First-principles data

Task: estimate the MACE-MPA-0 (machine-learned potential) result for trigonal ZnSr2BaSi2O8 (P-3m1).
Answer: unit cell volume (Z = 1) 191.6 Å³

Task: estimate the PET-OMat-S (machine-learned potential) result for cubic TbHg intermetallic (Pm-3m).
Answer: unit cell volume (2 atoms) 52.15 Å³

Q: What does r²SCAN give for Mg3Pt3Bi2Sb (P3m1)?
A: The unit cell volume (9 atoms) is 197.5 Å³ and the volume per atom is 21.95 Å³.

Q: What does r²SCAN give for monoclinic CaTa2Ni4 intermetallic (C2/m)?
A: The unit cell volume (Z = 22) is 2604 Å³ and the volume per atom is 16.91 Å³.

Q: What does GGA-PBE give for wurtzite BP?
A: The unit cell volume is 46.98 Å³, the number of atoms in the cell is 4 and the volume per atom is 11.74 Å³.

Q: What does GGA-PBEsol give for tetragonal Ti2HfN2O (I4mm)?
A: The unit cell volume is 122.5 Å³, the number of atoms in the cell is 12 and the volume per atom is 10.21 Å³.

Q: What does GGA-PBEsol give for tetragonal FeRh4ZnPb2 intermetallic (P4/mmm)?
A: The unit cell volume is 123.6 Å³, the number of atoms in the cell is 8 and the volume per atom is 15.45 Å³.

Task: estimate the r²SCAN result for rhombohedral yttrium aluminum sulfide (YAlS3) (R-3).
Answer: unit cell volume (hexagonal axes, Z = 6) 633.6 Å³